Compound	Symmetry	Method	Theoretical energy gap [eV]
FeNi₆Sb	P6̄m2, #187	DFT (r2SCAN)	0.0